First-principles data

[r2SCAN with HSE06 band edges] delafossite AgAlO2 (R-3m), Fe-for-Al substitution: transition level below conduction band (+1/0) = 1.98 eV, transition level above valence band (0/-1) = 2.67 eV
[r2SCAN with HSE06 band edges] beta-Si3N4, Si-on-N antisite, 2c site (1/3, 2/3, 0.25) (remark: further charges may be stable): transition level below conduction band (+3/+2) = 5.57 eV, transition level above valence band (+2/+1) = 0.42 eV, transition level below conduction band (+2/+1) = 5.35 eV, transition level above valence band (+1/0) = 3.63 eV, transition level below conduction band (+1/0) = 2.14 eV
[r2SCAN with HSE06 band edges] clinopyroxene CaZnGe2O6 (C2/c), N-for-O substitution, on the 8f position with (x, y, z) = (0.14, 0.03, 0.02): transition level below conduction band (+3/+2) = 4.15 eV, transition level above valence band (0/-1) = 1.77 eV, transition level below conduction band (0/-1) = 2.73 eV